At the r2SCAN level, Pd₂AuGaO₅ (space group C2/m) shows a unit cell volume (Z = 8) of 842.4 Å³. According to PET-MAD-S 1.6+D3(BJ) (machine-learned potential), MgCdHg₂Te₄ (space group I-42m) has a cell volume (16 atoms) of 549.4 Å³. According to LAK, RbLaO₂ (space group R-3m) has a cell volume V (hexagonal axes) of 242.6 Å³ and a number of atoms in the cell of 12. According to r2SCAN, NaCa2LaF8 (space group I4/mmm) has a unit cell volume (Z = 2) of 338.4 Å³. At the r2SCAN level, Ce2Pd2Pb (space group P4/mbm) shows a unit cell volume of 243.7 Å³ and a number of formula units Z of 2. At the r2SCAN+rVV10 level, PdPt₂I₆ (space group P-1) shows a unit cell volume (Z = 1) of 294.4 Å³. According to PET-OMat-S (machine-learned potential), VRuSi (space group P-62m) has a conventional cell volume (9 atoms) of 123.1 Å³ and a volume per atom of 13.67 Å³. At the HSE06 level, CuGaW2O6 (space group R3) shows a unit cell volume (hexagonal axes, 30 atoms) of 315.0 Å³. According to BEEF-vdW, TiHf₂S₂Se₄ (space group C2) has a unit cell volume of 458.0 Å³ and a number of formula units Z of 2. According to PBEsol, Ni₂CrAl₃O₈ (space group R-3m) has a unit cell volume (hexagonal axes) of 401.0 Å³ and a number of formula units Z of 3. At the PBEsol level, CoSi (space group Pmmn) shows a conventional cell volume of 43.53 Å³ and a number of formula units Z of 2. At the rev-vdW-DF2 level, vacancy-ordered double perovskite Cs₂SnBr₆ (space group Fm-3m) shows a unit cell volume of 1267 Å³ and a number of atoms in the cell of 36. At the r2SCAN level, Ce₃Au₂Sb₃ (space group P6₃/mmc) shows a unit cell volume (16 atoms) of 454.4 Å³. At the PET-OMat-S (machine-learned potential) level, Na₃LiBr₂Cl₂ (space group Cmm2) shows a unit cell volume of 487.2 Å³ and a number of formula units Z of 2. At the HSE06 level, chalcopyrite-type ZnGeP₂ shows a volume of the unit cell of 321.8 Å³ and a number of atoms in the cell of 16. According to r2SCAN, MgAg₄Zn₂Ga₂ (space group C2/m) has a unit cell volume of 297.4 Å³, a number of atoms in the cell of 18 and a volume per atom of 16.52 Å³. According to LDA, BiSe (space group Fm-3m) has a cell volume of 220.0 Å³, a number of formula units Z of 4 and a volume per atom of 27.50 Å³. At the r2SCAN level, BaAl₂SnO₆ (space group P4/mmm) shows a unit-cell volume (10 atoms) of 106.6 Å³. According to HSE06, V₉Ti₂Re (space group Cmmm) has a unit cell volume (Z = 2) of 330.1 Å³. According to r2SCAN+rVV10, Sr₃CaBr₈ (space group R-3m) has a conventional cell volume (hexagonal axes) of 1263 Å³, a number of formula units Z of 3 and a volume per atom of 35.08 Å³. At the HSE03 level, CaNi4S6O2 (space group R-3m) (remark: doubtful) shows a conventional cell volume (hexagonal axes) of 735.1 Å³ and a number of atoms in the cell of 39. At the PBEsol level, AuIn (space group R-3m) shows a cell volume V (hexagonal axes, Z = 3) of 129.1 Å³ and a volume per atom of 21.52 Å³. At the r2SCAN+rVV10 level, KNbNiAs₂ (space group I-4m2) shows a cell volume of 218.9 Å³ and a number of atoms in the cell of 10. According to PET-OMat-S (machine-learned potential), Au₂SnSb (space group P-6m2) has a volume of the unit cell of 96.40 Å³ and a number of atoms in the cell of 4. At the r2SCAN level, α-Zr shows a conventional cell volume of 47.02 Å³ and a number of atoms in the cell of 2. According to HSE06, Ba₂LuPO₆ (space group Fm-3m) has a unit cell volume (Z = 4) of 501.5 Å³. At the r2SCAN level, Ti₅(CN₂)N₄ (space group R-3m) shows a unit-cell volume (hexagonal axes, 36 atoms) of 347.8 Å³ and a volume per atom of 9.660 Å³. According to LDA, NaHF2 (space group R-3m) has a unit cell volume (hexagonal axes, 12 atoms) of 130.4 Å³. At the PBE level, Si₅Ge₃Sn₂ (space group R3m) shows a unit cell volume (hexagonal axes) of 726.5 Å³, a number of atoms in the cell of 30 and a volume per atom of 24.22 Å³. According to r2SCAN, RaAg₂ (space group Fd-3m) has a conventional cell volume (Z = 8) of 664.8 Å³. At the r2SCAN level, SrHf(BO3)2 (space group R-3) shows a cell volume (hexagonal axes) of 364.2 Å³, a number of formula units Z of 3 and a volume per atom of 12.14 Å³. According to PBEsol, CoB (space group Pnma) has a unit cell volume of 60.14 Å³ and a number of atoms in the cell of 8.